Calculated properties

* K<sub>3</sub>TlU<sub>2</sub>Te<sub>6</sub> (C2/m): r2SCAN+rVV10 shifted to the HSE06 gap long-wavelength index of refraction 2.68, high-frequency dielectric constant 7.17, RI at 589 nm 2.95, birefringence Δn at long wavelengths 0.479, birefringence value (Δn) at λ = 589 nm 0.479, photon energy at which the direct absorption coefficient reaches 1 μm⁻¹ 1.26 eV
* BaTe<sub>2</sub> (C2/m): r2SCAN+rVV10 shifted to the HSE06 gap long-wavelength index of refraction 3.02, high-frequency dielectric constant 9.09, RI at 589 nm 3.21, birefringence Δn at long wavelengths 1.294, birefringence value (Δn) at λ = 589 nm 1.694, photon energy at which the direct absorption coefficient reaches 1 μm⁻¹ 0.77 eV
* C<sub>6</sub>H<sub>8</sub>Cl<sub>2</sub>O<sub>4</sub>Pb<sub>2</sub> (P2<sub>1</sub>/c): r2SCAN shifted to the HSE06 gap + SOC long-wavelength index of refraction 1.95, high-frequency dielectric constant 3.82, RI at 589 nm 2.01, birefringence Δn at long wavelengths 0.163, birefringence value (Δn) at λ = 589 nm 0.184, Abbe's number 23
* Cs<sub>2</sub>In<sub>3</sub>Cl<sub>5</sub> (C2/m): r2SCAN+rVV10 shifted to the HSE06 gap long-wavelength index of refraction 2.06, high-frequency dielectric constant 4.26, RI at 589 nm 2.30, birefringence Δn at long wavelengths 0.113, birefringence value (Δn) at λ = 589 nm 0.313, photon energy at which the direct absorption coefficient reaches 1 μm⁻¹ 2.31 eV
* MnAu<sub>2</sub>I<sub>4</sub> (I-42m): r2SCAN+U+rVV10 shifted to the HSE06 gap long-wavelength index of refraction 2.35, high-frequency dielectric constant 5.50, RI at 589 nm 2.58, birefringence Δn at long wavelengths 0.039, birefringence value (Δn) at λ = 589 nm 0.101, photon energy at which the direct absorption coefficient reaches 1 μm⁻¹ 2.23 eV
* Na<sub>3</sub>LiH<sub>4</sub> (Cmmm): r2SCAN shifted to the HSE06 gap long-wavelength index of refraction 1.69, high-frequency dielectric constant 2.87, RI at 589 nm 1.74, birefringence Δn at long wavelengths 0.004, birefringence value (Δn) at λ = 589 nm 0.005, Abbe's number 19
* Ag<sub>2</sub>ZnO<sub>2</sub> (P4<sub>3</sub>2<sub>1</sub>2): r2SCAN shifted to the HSE06 gap long-wavelength index of refraction 2.47, high-frequency dielectric constant 6.10, RI at 589 nm 2.73, birefringence Δn at long wavelengths 0.004, birefringence value (Δn) at λ = 589 nm 0.033, photon energy at which the direct absorption coefficient reaches 1 μm⁻¹ 2.28 eV
* C<sub>14</sub>H<sub>22</sub>O<sub>4</sub> (P2<sub>1</sub>): r2SCAN+rVV10 shifted to the HSE06 gap long-wavelength index of refraction 1.60, high-frequency dielectric constant 2.57, RI at 589 nm 1.62, birefringence Δn at long wavelengths 0.019, birefringence value (Δn) at λ = 589 nm 0.020, Abbe's number 77
* Bi<sub>6</sub>O<sub>7</sub>Cl<sub>3</sub>F (Pnma): r2SCAN shifted to the HSE06 gap long-wavelength index of refraction 2.26, high-frequency dielectric constant 5.09, RI at 589 nm 2.34, birefringence Δn at long wavelengths 0.102, birefringence value (Δn) at λ = 589 nm 0.113, Abbe's number 22
* CdSeCl (P2/m): r2SCAN+rVV10 shifted to the HSE06 gap long-wavelength index of refraction 2.18, high-frequency dielectric constant 4.76, RI at 589 nm 2.32, birefringence Δn at long wavelengths 0.199, birefringence value (Δn) at λ = 589 nm 0.262, photon energy at which the direct absorption coefficient reaches 1 μm⁻¹ 2.65 eV
* Sr<sub>3</sub>ZrV<sub>2</sub>O<sub>9</sub> (C2): r2SCAN+U shifted to the HSE06 gap long-wavelength index of refraction 2.21, high-frequency dielectric constant 4.91, RI at 589 nm 2.35, birefringence Δn at long wavelengths 0.067, birefringence value (Δn) at λ = 589 nm 0.095, photon energy at which the direct absorption coefficient reaches 1 μm⁻¹ 2.93 eV
* Rb2SrP2O6 (C2/m): r2SCAN shifted to the HSE06 gap long-wavelength index of refraction 1.64, high-frequency dielectric constant 2.68, RI at 589 nm 1.65, birefringence Δn at long wavelengths 0.009, birefringence value (Δn) at λ = 589 nm 0.008, Abbe's number 60
* BiIn<sub>2</sub>GaS<sub>6</sub> (C2/c): r2SCAN shifted to the HSE06 gap + SOC long-wavelength index of refraction 2.70, high-frequency dielectric constant 7.28, RI at 589 nm 3.25, birefringence Δn at long wavelengths 0.135, birefringence value (Δn) at λ = 589 nm 0.417, photon energy at which the direct absorption coefficient reaches 1 μm⁻¹ 2.08 eV
* Cs<sub>2</sub>Zn<sub>4</sub>V<sub>4</sub>O<sub>15</sub> (C2/c): r2SCAN shifted to the HSE06 gap long-wavelength index of refraction 1.82, high-frequency dielectric constant 3.31, RI at 589 nm 1.86, birefringence Δn at long wavelengths 0.027, birefringence value (Δn) at λ = 589 nm 0.029, Abbe's number 27
* BaAu2O4 (I41/a): r2SCAN shifted to the HSE06 gap long-wavelength index of refraction 2.32, high-frequency dielectric constant 5.39, RI at 589 nm 2.43, birefringence Δn at long wavelengths 0.229, birefringence value (Δn) at λ = 589 nm 0.269, Abbe's number 16
* Bi<sub>2</sub>Se<sub>2</sub>S (R-3m): r2SCAN+rVV10 shifted to the HSE06 gap long-wavelength index of refraction 3.86, high-frequency dielectric constant 14.9, RI at 589 nm 5.14, birefringence Δn at long wavelengths 0.226, birefringence value (Δn) at λ = 589 nm 0.753, photon energy at which the direct absorption coefficient reaches 1 μm⁻¹ 1.27 eV